Computed values

orthorhombic Ag₅Al₄ (Immm), (010) biaxial strain, ε = +2.4% by r2SCAN -> longest distance from Al to its first shell of neighbours 3.007 Å, strain normal to the (010) plane -2.916 %